SnNS (No. 14) / r2SCAN+rVV10 shifted to the HSE06 gap / calculated absorption onset relative to the band gap: 0.05 eV / photon energy hν at the 10 per micron onset of direct absorption: 2.42 eV / ideal solar cell efficiency for a 0.5 μm thick absorber with direct absorption only: 22.2 %
BaLiSbICl5 (No. 1) / DFT (PBEsol) / V/N: 30.0 A^3/atom
amorphous Sc2O3, interstitial Ag, mean over sites / HSE06 hybrid DFT (remark: this method missed its lab check; a learned potential made the glass; often inside a band) / vertical level position in the gap measured from E_V, charge change +2 to +3: -0.29 eV / vertical charge transition level below the CBM, charge +2 to +3: 5.77 eV
Sr2Cu(OH)6 (P21/c) / r2SCAN meta-GGA (remark: without LO-TO splitting) / top zone-centre optical mode: 3689 cm-1
L21 GaMnCo2, point defect Cu_Mn, 1 in 8 / r2SCAN meta-GGA / substitutional energy: 0.83 eV
AlAu11Ba (No. 12) / r2SCAN meta-GGA / optical absorption per unit volume of a small spherical particle in water between 400 and 700 nm: 25 μm²/μm³ / optical absorption per unit volume of a small spherical particle in water between 700 and 1350 nm: 3.7 μm²/μm³
Co2V2O11Se2(1 0 -2) (No. 11), top layer 2 O (out of V2O2), then O, 2 V (out of V2O2), 4 O, Co2O, Se, O, O2Se, O2Se, O, Se, Co2O, 4 O and V2O2 / r2SCAN+U / surface energy σ: 0.44 J/m^2
Ba2Bi2OSe4 (C2/m) / r2SCAN meta-GGA / V/N: 31.1 A^3/atom
wurtz-stannite GaCd2AgSe4 (No. 31) / r2SCAN+rVV10 / V/N: 26.4 A^3/atom
HfSnSi2O8 (No. 10) / r2SCAN meta-GGA / heat of formation: -2.68 eV per atom
ZnRhSr2N (No. 123) / r2SCAN meta-GGA / bulk modulus B: 67 GPa
NpMg2Na3S6 (No. 12) / r2SCAN meta-GGA / bulk modulus B: 50 GPa
Y2TiAg6 (P6/mmm) / DFT (PBEsol) / V/N: 19.1 A^3/atom
PdC10N2H8Br2Cl2 (No. 2) / r2SCAN+rVV10 / bulk modulus B: 14 GPa
ZnEuGe(0001) (No. 194), top layer ZnGe, then Eu / r2SCAN meta-GGA / vacuum work function: 4.77 eV
Au4RuY5 (No. 123) / r2SCAN meta-GGA / N_4d(E_F) of Y in states/(eV·Y atom): 0.61 / N_4d(E_F) of Ru in states/(eV·Ru atom): 0.46 / N_5d(E_F) of Au in states/(eV·Au atom): 0.084
Ga3Au5La (No. 63) / r2SCAN meta-GGA / electron occupation of the 4s subshell per gallium atom: 1.4 / mean energy of the filled gallium 4s states measured from the Fermi level: -6.74 eV / electron occupation of the 4p subshell per gallium atom: 2.4 / mean energy of the filled gallium 4p states measured from the Fermi level: -3.75 eV
ordered TaW0.25Mo0.75 (No. 47) / r2SCAN meta-GGA / N_5d(E_F) of Ta in states/(eV·Ta atom): 0.43 / N_5d(E_F) of W in states/(eV·W atom): 0.71 / N_4d(E_F) of Mo in states/(eV·Mo atom): 0.68
P-3m1 HfS2(0001) on I-42m Cu2HgSiTe4(001) / r2SCAN+rVV10 with HSE06 band edges / valence-band edge of HfS2 above that of Cu2HgSiTe4: -1.37 eV / conduction-band edge of HfS2 above that of Cu2HgSiTe4: -0.220 eV
Ni4HfMg (No. 216), -3.6% biaxial strain in the (001) plane / optB86b-vdW / DOS within ~0.2 eV of E_F: 0.649 states/eV per atom / E_strain: 27.23 meV per atom / ⟨σ_∥⟩ (tension positive): -9.749 GPa
cubic barium stannate (No. 221), point defect Dy_Ba / r2SCAN with HSE06 band edges (remark: further charges may be stable; 4f levels left out) / (+/0) charge transition level above the VBM: 2.50 eV / (+/0) charge transition level below the CBM: 0.01 eV
MgNiAl3 (Pnma) / r2SCAN meta-GGA / Bader volume averaged over Mg sites: 7.2 Å³ / Bader volume averaged over Ni sites: 31.0 Å³ / Bader volume averaged over Al sites: 14.3 Å³
MgBa2Sb2 (No. 72) / HSE06 hybrid DFT / optical dielectric constant: 8.53 / real part of the refractive index: 2.92 / birefringence δ: 0.181 / electronic zero-frequency reflectivity R(0): 0.240 / electronic dipole polarizability: 32.0 Å³ per formula unit
sodium tetrachloroberyllate (No. 62) / r2SCAN meta-GGA / V/N: 23.3 A^3/atom